Calculated properties

r²SCAN gives orthorhombic Al2NiDy (space group Cmcm) a bulk modulus B_0 of 99 GPa.
r²SCAN gives perovskite lanthanum lutetium oxide (temperature: 300) a highest principal lattice thermal conductivity (LTC) at 300 K from an r2SCAN phonon BTE calculation of 2.90 W/m·K, a κ_L (avg., isotopically pure, 300 K, r2SCAN-BTE) of 2.83 W/m·K, a four-phonon contribution to the total scattering rate of heat-carrying phonons at 300 K (BTE, r2SCAN) of 20.0 %, a phonon mean-free-path at a normalised accumulated thermal conductivity of 0.5 at 300 K (Peierls–Boltzmann equation, r²SCAN) of 33.5 nm, an a-axis lattice thermal conductivity at 300 K (r2SCAN, phonon BTE) of 2.79 W/m·K and a κ_lat,b (300 K, BTE, r2SCAN) of 2.79 W/m·K.
r2SCAN with HSE06 band edges predicts that Ge(111) contacted by PtAl2 (remark: this method failed its lab check) has a Schottky barrier to the conduction band of 0.68 eV and a Schottky barrier to the valence band of -0.02 eV.
r2SCAN with HSE06 band edges predicts that Al incorporated on the Zn sublattice in rhombohedral ordered Mg0.5Zn0.5O (space group R-3m) has a (1+/0) donor level below the conduction band of 0.02 eV.